r2SCAN run on LaRh2Zn2B (P4/mmm) finished: mean Bader basin volume (La) = 21.8 Å³, mean Bader basin volume (Rh) = 18.0 Å³, mean Bader basin volume (Zn) = 15.9 Å³, mean Bader basin volume (B) = 8.7 Å³
r²SCAN+rVV10 with HSE06 band edges run on BaSe3 (barium triselenide) (P-421m), fluorine on the selenium site, site 4e at 0.19 0.69 0.48 finished: unpaired electrons (charge +1) = 0.00, unpaired electrons (charge 0) = 1, unpaired electrons (charge -1) = 0.00
r²SCAN+rVV10 run on hexagonal Zn (0001)/delafossite CuCrO2 (11-20) (remark: this method failed a lab check: work of separation) finished: work of separation = 1.17 J/m²
PET-OMAD-S (machine-learned potential) run on BeHg2Zn2Se5 (I-4m2) finished: energy of formation = -0.48 eV/atom
r²SCAN+U run on BaSr7Mn3Ti5O24 (Cm) finished: bulk over shear modulus = 1.51, longitudinal sound speed = 7.94 km/s, transverse sound speed = 4.70 km/s, mean sound speed = 5.21 km/s, Debye temperature = 683 K, minimum lattice thermal conductivity = 1.9 W/(m K)
r2SCAN run on Y3SnN (Cmcm) finished: resistivity times mean free path along worst axis = 67.3 ×10⁻¹⁶ Ω m²
PBEsol run on Pd7Se2 (P21/c) finished: root mean square Fermi speed = 0.26 ×10⁶ m/s, coupling weighted logarithmic mean phonon energy = 9.9 meV, coupling weighted root mean square phonon energy = 13 meV, lambda times mean square phonon energy = 70 meV², phonon energy below which half of lambda lies = 10 meV, highest phonon energy = 29 meV
r2SCAN run on Ni2Si (dinickel silicide) (P63/mmc), on the lattice of Pd2Si finished: mean distance to the nearest neighbour = 2.532 Å, mean distance from the Ni site to its first shell of neighbours = 2.726 Å